Simulation summary

Calculations on Hf2ScKO6 [Pmm2, #25] with DFT-PBE (remark: doubtful) yield a unit-cell volume of 144.7 Å³ and a number of atoms in the cell of 10.
With DFT-PBEsol, we obtain for tetragonal dimanganese antimonide a cell volume V (6 atoms) of 92.40 Å³.
Calculations on GaRuLa2O6 [P4/mmm, #123] with MACE-MPA-0 (machine-learned potential) yield a unit cell volume of 123.1 Å³, a number of atoms in the cell of 10 and a volume per atom of 12.31 Å³.
Calculations on ZnSnB2O6 [R-3, #148] with r2SCAN+rVV10 yield a unit cell volume (hexagonal axes, 30 atoms) of 286.5 Å³.
Calculations on Sn3Ca2Sr5N2 [Cmmm, #65] with DFT-r2SCAN yield a cell volume V of 667.7 Å³ and a number of formula units Z of 2.
Calculations on OsCo2Fe [Cmcm, #63] with DFT-PBEsol yield a volume of the unit cell of 176.0 Å³, a number of atoms in the cell of 16 and a volume per atom of 11.00 Å³.
With DFT-HSE06, we obtain for Tl2TeCl4Br2 [I4/mmm, #139] a conventional cell volume (Z = 2) of 575.1 Å³.
With optB88-vdW, we obtain for BiTl2P2S7 [C2/c, #15] a volume of the unit cell of 2502 Å³, a number of atoms in the cell of 96 and a volume per atom of 26.06 Å³.
With r2SCAN+rVV10, we obtain for KNa3Cl4 [Cmmm] a volume of the unit cell of 381.1 Å³, a number of atoms in the cell of 16 and a volume per atom of 23.82 Å³.
Calculations on GaNb2PbSb2 [P-4m2, #115] with DFT-r2SCAN yield a cell volume (6 atoms) of 125.8 Å³.
Calculations on dirubidium hexafluoromanganate [Fm-3m, #225] with DFT-PBEsol yield a cell volume of 604.1 Å³, a number of atoms in the cell of 36 and a volume per atom of 16.78 Å³.
With DFT-r2SCAN, we obtain for Cr3InSe6 [R-3, #148] a volume of the unit cell (hexagonal axes, 30 atoms) of 663.6 Å³.
With r2SCAN+D3(BJ), we obtain for CdSnSe2 [R3m, #160] (remark: doubtful: two programs disagree under rev-vdW-DF2) a unit cell volume (hexagonal axes) of 361.6 Å³ and a number of atoms in the cell of 12.
With r2SCAN+SOC, we obtain for Ag5Ge [C2/m, #12] a conventional cell volume (Z = 2) of 207.9 Å³ and a volume per atom of 17.32 Å³.
With rVV10, we obtain for C16H12N8Se2 [P-1, #2] a cell volume (Z = 1) of 400.1 Å³ and a volume per atom of 10.53 Å³.
With DFT-r2SCAN, we obtain for Cu4TlSe3 [P4/mmm, #123] a volume of the unit cell of 155.3 Å³, a number of formula units Z of 1 and a volume per atom of 19.41 Å³.
With Stillinger-Weber (force field), we obtain for ZnTe [F-43m] a cell volume (8 atoms) of 227.1 Å³ and a volume per atom of 28.39 Å³.
Calculations on W8Ta3N18 [Amm2, #38] with DFT-PBEsol yield a unit cell volume (58 atoms) of 617.1 Å³.
Calculations on carborundum [P-6m2, #187] with DFT-PBEsol yield a volume of the unit cell of 18.00 Å³ and a number of formula units Z of 1.
With HSE06+D3, we obtain for α-CF4 [C2/c] (remark: doubtful: two programs disagree under rVV10) a unit cell volume (20 atoms) of 268.4 Å³.
With PET-MAD-S 1.6 (machine-learned potential), we obtain for CoVB2 [I-4m2, #119] a cell volume V (16 atoms) of 132.2 Å³ and a volume per atom of 8.261 Å³.
With AM05, we obtain for chalcopyrite zinc silicon diphosphide [I-42d, #122] a unit cell volume (16 atoms) of 302.7 Å³.
With DFT-PBEsol, we obtain for B2 ZnTi a unit-cell volume of 29.75 Å³ and a number of atoms in the cell of 2.
With DFT-r2SCAN, we obtain for Th3C2Cl [P63/mmc, #194] a unit cell volume (12 atoms) of 256.4 Å³.
With DFT-r2SCAN, we obtain for ZnAg2Na2Te3 [P63mc, #186] a unit cell volume (16 atoms) of 422.9 Å³.
With r2SCAN+rVV10, we obtain for Zn5Ca3O8 [P3m1, #156] a unit cell volume (16 atoms) of 218.7 Å³.
Calculations on NiSrTeO6 [R3, #146] with r2SCAN+U yield a unit-cell volume (hexagonal axes, 27 atoms) of 380.2 Å³ and a volume per atom of 14.08 Å³.
Calculations on thallous formate [C2/c, #15] with DFT-r2SCAN yield a unit cell volume of 340.2 Å³, a number of formula units Z of 4 and a volume per atom of 17.01 Å³.
With DFT-PBEsol, we obtain for Cu2NbYSi4 [P4mm, #99] a unit-cell volume (8 atoms) of 123.8 Å³.
Calculations on La3MoO6 [P1] with DFT-r2SCAN yield a unit cell volume of 335.6 Å³ and a number of formula units Z of 2.
With DFT-HSE06, we obtain for AlGaO3 [P2/c, #13] a cell volume (Z = 4) of 181.0 Å³.
With DFT-PBEsol, we obtain for Ga8In2Tl2Cu3 [I4/mmm, #139] a cell volume V of 580.8 Å³, a number of atoms in the cell of 30 and a volume per atom of 19.36 Å³.